Computed values

CdPbS2 [P3m1, no. 156] was studied in PET-OMat-S (machine-learned potential), where its unit-cell volume equals 123.3 Å³, its number of atoms in the cell equals 4 and its volume per atom equals 30.83 Å³.
Within PBE+D3(BJ), CdS [P-6m2] is found to have a unit-cell volume (Z = 1) of 40.85 Å³.
2H-tantalum(IV) telluride was studied in LDA, where its unit-cell volume (6 atoms) equals 152.1 Å³.
Within r2SCAN+rVV10, BaIn2Bi2 [R-3m] is found to have a unit-cell volume (hexagonal axes, 15 atoms) of 561.0 Å³ and a volume per atom of 37.40 Å³.
Within PBEsol, Pd2InHf [Cmmm, no. 65] is found to have a unit-cell volume of 141.9 Å³ and a number of formula units Z of 2.
Within r2SCAN+D3(BJ)-ATM, W2SiP [P4mm, no. 99] is found to have a unit-cell volume (4 atoms) of 55.10 Å³.
Within vdW-DF3-opt2, tetragonal CsPb2Br5 [I4/mcm, no. 140] is found to have a unit-cell volume (32 atoms) of 1061 Å³.
Mg3CdO4 [Cmmm, no. 65] was studied in r2SCAN+D3(BJ)-ATM, where its unit-cell volume equals 164.1 Å³ and its number of formula units Z equals 2.
Within r2SCAN, UWCN [Pnma, no. 62] is found to have a unit-cell volume (Z = 4) of 198.2 Å³.
ScTe [Cmcm] was studied in PET-MAD-S 1.6 (machine-learned potential), where its unit-cell volume equals 406.5 Å³ and its number of atoms in the cell equals 16.
Within GFN1-xTB (tight binding), ordered Ge0.625Sn0.375 [P-4m2, no. 115] is found to have a unit-cell volume (8 atoms) of 219.8 Å³.
Within r2SCAN+rVV10, TlInF6 [R-3, no. 148] is found to have a unit-cell volume (hexagonal axes, 24 atoms) of 346.6 Å³ and a volume per atom of 14.44 Å³.
Sr2SiF8 [C2/m, no. 12] was studied in r2SCAN, where its unit-cell volume (Z = 2) equals 310.5 Å³.
Within HSE06, ZnSiAs2 (zinc silicon diarsenide) [Pna21, no. 33] is found to have a unit-cell volume of 347.2 Å³ and a number of atoms in the cell of 16.
Within r2SCAN+rVV10, SrMo6Se6 [P-1, no. 2] is found to have a unit-cell volume (Z = 2) of 585.3 Å³.
Within r2SCAN+rVV10, Cd3TeO5 [P21] is found to have a unit-cell volume of 985.7 Å³ and a number of atoms in the cell of 72.
Within r2SCAN, Cr4Mg [I4/m] is found to have a unit-cell volume (10 atoms) of 124.8 Å³.
Within rVV10, AuOCl [P-1] is found to have a unit-cell volume of 112.0 Å³ and a number of atoms in the cell of 6.
Within EAM (force field), CoAuAl2 [Fm-3m, no. 225] is found to have a unit-cell volume (Z = 4) of 247.8 Å³ and a volume per atom of 15.49 Å³.
Mg7S2Se2Te3 [R3m] was studied in PBEsol, where its unit-cell volume (hexagonal axes, Z = 3) equals 1173 Å³ and its volume per atom equals 27.93 Å³.
Within HSE06, Mn2FeNi9 [P-3m1, no. 164] is found to have a unit-cell volume (12 atoms) of 137.0 Å³.
HgSn10As30 [R-3m, no. 166] was studied in r2SCAN+rVV10, where its unit-cell volume (hexagonal axes, 123 atoms) equals 3054 Å³.
ordered BaSi0.25Ge1.75 [R3, no. 146] was studied in HSE06, where its unit-cell volume (hexagonal axes, 36 atoms) equals 988.7 Å³.
AuCuO [P21/m] was studied in PBEsol, where its unit-cell volume (12 atoms) equals 177.0 Å³.